Calculated properties

ScGaB₂O₆ (space group R3̄, No. 148), at 600 K
functional: r²SCAN
phonon frequency below which 50% of the heat is carried for a grain size of 100 nm: 132 cm⁻¹
phonon frequency below which 90% of the heat is carried for a grain size of 100 nm: 321 cm⁻¹

MgAg₂SiTe₄ (space group I4̄2m, No. 121), Ag hopping between interstitial positions, ion charge: 1, path: the easiest that leads in all three directions
functional: r2SCAN+rVV10 on a learned potential's paths
3D migration barrier: 0.24 eV

aluminum iridium bromide (AlIrBr₆) (space group C2, No. 5)
functional: r2SCAN+rVV10
m_e*: 2.40 m_0

barium iridium zinc boride (BaIr₂Zn₂B) (space group P4/mmm, No. 123)
functional: r²SCAN
avg. Bader charge (Ba): 1.22 e
avg. Bader charge (Ir): -0.67 e
avg. Bader charge (Zn): 0.09 e
avg. Bader charge (B): -0.07 e

Cu₂Cd₀.₇₅Zn₀.₂₅GeS₄ (space group Pmn2₁, No. 31), random mixed crystal
functional: r²SCAN
⟨d_NN(Cd–S)⟩: 2.54 angstrom
⟨d_NN(Zn–S)⟩: 2.37 angstrom

cesium chloride (CsCl₃) (space group R3̄m, No. 166)
functional: r²SCAN
computed minimum vertical band gap: 3.150 eV

Y₂Pd intermetallic (space group Pnma, No. 62)
functional: r²SCAN
EFG tensor eigenvalue V_zz for Pd: 7.70 ×10²¹ V/m²
asymmetry parameter of the electric field gradient at Pd: 0.53
Pd NQCC (absolute value): 123 MHz
highest-frequency Pd NQR line: 35.1 MHz

ordered In₀.₂Al₀.₈Sb (space group Imm2, No. 44)
functional: r2SCAN+rVV10 and r2SCAN
max. thickness-shear k²: 0.2 %
highest e_31,f under substrate clamping: 0.09 C/m2
max. energy harvesting FoM: 0.1 GPa

Ti₂VO₇P (space group P1, No. 1)
functional: r2SCAN+U shifted to the HSE06 gap
computed absorption onset relative to the band gap: 0.01 eV
direct-transition absorption onset at α = 10 × 10⁴ cm⁻¹: 2.19 eV
α_dir(589 nm): 5.2 per μm
maximum theoretical PV efficiency for a 0.5-micrometer-thick absorber (direct absorption only): 21.3 %

InBa₂O₃F (space group P4/nmm, No. 129), +1% biaxial strain in the (001) plane
functional: GGA-PBEsol
static dielectric constant κ: 29.8

C₃H₆NNaO₄ (space group P2₁/c, No. 14)
functional: HSE
computed band gap of the monolayer: 5.01 eV

amorphous Ga-In-O (cation ratio Ga:In = 68:32)
functional: r2SCAN+rVV10
remark: a learned potential made the glass
mean Born effective charge of gallium: 2.95 e
mean Born effective charge of indium: 3.26 e
mean Born effective charge of oxygen: -2.04 e

BaC₂S₂O₆F₆ (space group C2/c, No. 15)
functional: r2SCAN+rVV10
EFG tensor eigenvalue V_zz for S: -1.14 ×10²¹ V/m²
asymmetry parameter of the electric field gradient at S: 0.58
S NQCC (absolute value): 1.92 MHz
highest-frequency S NQR line: 1.01 MHz

Sr₆TeSe₅ (space group C2/m, No. 12)
functional: HSE
ε_∞: 4.80
refr. index: 2.19
double refraction: 0.001
normal-incidence reflectance below the band gap: 0.139
optical polarizability: 50.4 Å³ per formula unit

cubic perovskite MnTlF₃, -1% uniaxial strain along [001]
functional: mBJ
magnetization M: 0.00 μ_B/atom

SnPdTeSe₃ (space group P2₁, No. 4)
functional: GGA-PBEsol
density of states within about 0.4 eV of the Fermi energy: 0.310 states/eV per atom

Cd₃MgS₂Se₂ (space group R3m, No. 160), on the lattice of MgPb3S2Se2
functional: GGA-PBEsol
remark: without LO-TO splitting
highest optical phonon frequency at Γ: 249 cm⁻¹

amorphous As–Sb–Te (21 at.% As, 32 at.% Sb and 47 at.% Te)
functional: r2SCAN+rVV10
remark: a learned potential made the glass; this method failed its lab check; its conductivities tend to be low
κ_AF at 600 K: 0.159 W m-1 K-1

strontium iron germanide (SrFe₃Ge₂) (space group P6₃/mmc, No. 194)
functional: r²SCAN
ε″ (interband, 3 eV): 8.5
ε″ (interband, 5 eV): 6.2

yttrium silver scandium sulfide (YAg₃Sc₂S₆) (space group C2/m, No. 12)
functional: r²SCAN
B/G: 2.26
longitudinal sound velocity: 4.00 km/s
transverse speed of sound: 2.11 km/s
mean sound speed: 2.36 km/s
T_Debye: 252 K
minimum lattice thermal conductivity: 0.59 W m-1 K-1

zinc nickel oxide (ZnNi₄O₅) (space group Immm, No. 71), at 300 K
functional: r2SCAN+U
phonon frequency below which 50% of the heat is carried for a grain size of 100 nm: 124 cm⁻¹
phonon frequency below which 90% of the heat is carried for a grain size of 100 nm: 281 cm⁻¹

strontium silver oxide (SrAgO₂) (space group C2/m, No. 12), -1.2% uniaxial strain along [001]
functional: rMGGAC
computed energy band gap: 0.78 eV

rock-salt HgTe
functional: r2SCAN+rVV10
Hg 5d electron count per atom (filled states): 9.9
barycentre of the filled part of the Hg 5d band referenced to the Fermi energy: -7.04 eV
Te 5s electron count per atom (filled states): 2.0
barycentre of the filled part of the Te 5s band referenced to the Fermi energy: -11.27 eV
Te 5p electron count per atom (filled states): 4.7
barycentre of the filled part of the Te 5p band referenced to the Fermi energy: -2.58 eV

quartz-type GaPO₄ (011̄2) surface, terminated by O over O
functional: r²SCAN
onset of empty surface states below the bulk CB edge: 0.35 eV
isotropic surface stress f (tensile positive): 0.0 N/m

In₄AuAgNi₂Cu₂ (space group Cm, No. 8)
functional: PET-OMat-S (machine-learned potential)
shear modulus (VRH average): 27.09 GPa
aggregate Young's modulus Y (VRH): 73.68 GPa
highest Γ-point phonon frequency of the simulation cell: 218.8 cm⁻¹
E_mix (ref. CuNiAgIn₂ and CuNiAuIn₂, both P3m1): 0.549 meV atom⁻¹
polycrystalline Poisson's ratio ν (Hill average): 0.360
longitudinal wave velocity of the polycrystalline aggregate: 3.652 km/s

lanthanum yttrium molybdenum oxide (LaYMo₂O₈) (space group I4̄, No. 82)
functional: r2SCAN+U
energy above the convex hull: 35 meV atom⁻¹
mass per unit volume: 5.70 g cm⁻³

ScMgTi intermetallic (space group P4/nmm, No. 129)
functional: r²SCAN
remark: metallic, and in good metals electrons carry most of the heat
B/G: 2.13
longitudinal sound velocity: 5.55 km/s
transverse speed of sound: 2.98 km/s
mean sound speed: 3.33 km/s
T_Debye: 357 K
minimum lattice thermal conductivity: 0.83 W m-1 K-1

La₄K₅Si₄O₁₆F (space group I4̄, No. 82), at 600 K
functional: r²SCAN
frequency below which phonons contribute 50% of κ_L: 52 cm⁻¹
frequency below which phonons contribute 90% of κ_L: 190 cm⁻¹

strontium chromium arsenide (SrCr₂As₂) (space group I4/mmm, No. 139)
functional: GGA-PBEsol
plasma energy of the carriers of each spin: 2.1 eV
DOS at E_F per spin channel: 0.28 per eV per atom
EPC constant λ (each spin): 0.34
transport e-ph coupling strength for each spin direction: 0.35

calcium iridium fluoride (CaIrF₆) (space group Fm3̄m, No. 225)
functional: r²SCAN
N_v at 300 K: 1.1e+21 per cm³
separation of the two highest valence bands in the VBM spin channel: 0.00 eV
energy offset to the valence-band maximum of the other spin channel: 0.26 eV

TiFe₂Al intermetallic (space group P4/mmm, No. 123), -0.75% biaxial strain in the (100) plane
functional: PET-OMat-S (machine-learned potential)
lowest zone-center optical phonon frequency (negative if imaginary): 195.4 cm⁻¹

Sn₄SbTe₇ (space group P3̄m1, No. 164), 121Sb Mössbauer resonance
functional: r2SCAN+rVV10
Sb IS vs. InSb: -6.08 mm/s
nuclear quadrupole coupling constant of antimony: -1.16 mm/s
EFG tensor eigenvalue V_zz for Sb: 2.64 ×10²¹ V/m²
asymmetry parameter of the electric field gradient at Sb: 0.00